First-principles data

* manganese disulfide [#227]: DFT (PBE) cell volume V 887.3 Å³, number of formula units Z 16, volume per atom 18.49 Å³
* D03 Fe3Ga [Fm-3m]: DFT (PBEsol) unit cell volume 185.0 Å³, number of atoms in the cell 16
* Y2C2Te [#15]: DFT (r2SCAN) cell volume V 404.2 Å³, number of atoms in the cell 20
* UMnBaKO6 [#129]: DFT (r2SCAN) unit-cell volume 285.2 Å³, number of atoms in the cell 20
* GaInB2P4 [#38]: mBEEF unit cell volume 267.6 Å³, number of formula units Z 2, volume per atom 16.72 Å³
* Rb5Br7 [#10]: DFT (r2SCAN) unit cell volume 505.1 Å³, number of atoms in the cell 12, volume per atom 42.09 Å³
* Rh3CaSiGe [#187]: hybrid DFT (HSE06) unit-cell volume (6 atoms) 99.01 Å³, volume per atom 16.50 Å³
* Zn3Ni2Pd [#123]: DFT (PBEsol) unit cell volume (Z = 1) 73.41 Å³
* ReRuRhGe [F-43m]: MACE-MPA-0 (machine-learned potential) unit-cell volume (Z = 4) 234.6 Å³
* NaCl-type gadolinium arsenide: BEEF-vdW conventional cell volume 209.4 Å³, number of atoms in the cell 8
* Al3YO6 [#8]: DFT (r2SCAN) unit-cell volume (Z = 2) 220.5 Å³
* Ga3Co2Ca [#63]: DFT (r2SCAN) cell volume V 393.1 Å³, number of formula units Z 4, volume per atom 16.38 Å³
* NiMgSi3 [#65]: DFT (r2SCAN) cell volume 305.4 Å³, number of formula units Z 4, volume per atom 15.27 Å³
* AlGaLa [#194]: DFT (r2SCAN) unit cell volume 148.4 Å³, number of formula units Z 2
* CdNb2C [#166]: r2SCAN+rVV10 unit cell volume (hexagonal axes, Z = 3) 187.1 Å³
* KBr2F [#123]: r2SCAN+rVV10 unit cell volume 106.0 Å³, number of atoms in the cell 4
* IrSn2 [Fm-3m]: DFT (r2SCAN) conventional cell volume (12 atoms) 258.1 Å³, volume per atom 21.51 Å³
* Ti3GeN [#63]: DFT (PBEsol) unit cell volume (Z = 4) 261.8 Å³
* Cu4Y4O4SeS3 [#107]: MACE-MPA-0+D3(BJ) (machine-learned potential) unit cell volume (32 atoms) 483.8 Å³
* In2AlAsSb2 [P3m1]: PET-OMat-S (machine-learned potential) unit cell volume (Z = 1) 192.4 Å³
* Sn2PbBaO6 [#25]: MACE-MPA-0 (machine-learned potential) volume of the conventional unit cell (10 atoms) 145.3 Å³
* nickel monosilicide [#12]: CHGNet 0.3.0 (machine-learned potential) cell volume (16 atoms) 193.4 Å³, volume per atom 12.09 Å³
* KHgBi [Pnma]: DFT (LDA) cell volume V (Z = 4) 362.4 Å³
* magnesium cyanamide [#166]: vdW-DF2 unit cell volume (hexagonal axes) 138.7 Å³, number of atoms in the cell 12
* Ir3OsLa2Si4 [#21]: DFT (PBE) unit cell volume (Z = 2) 357.0 Å³, volume per atom 17.85 Å³
* Zn2NiSc3 [#164]: PET-OMat-S (machine-learned potential) cell volume V (6 atoms) 106.4 Å³
* BiYSiO5 [#61]: DFT (r2SCAN) volume of the unit cell 854.4 Å³, number of formula units Z 8
* BiCu2Ag [#216]: PET-OMat-S (machine-learned potential) unit cell volume 290.4 Å³, number of formula units Z 4
* A7 phosphorus [#166]: DFT (PBE) cell volume V (hexagonal axes) 96.60 Å³, number of atoms in the cell 6, volume per atom 16.10 Å³
* BeS [P4/nmm]: PBEsol+D3 volume of the conventional unit cell (4 atoms) 60.34 Å³
* Pb2CdS3 [Cmcm]: DFT (LDA) volume of the unit cell 551.4 Å³, number of atoms in the cell 24
* Sc2PS [#166]: DFT (r2SCAN) volume of the conventional unit cell (hexagonal axes, Z = 3) 219.6 Å³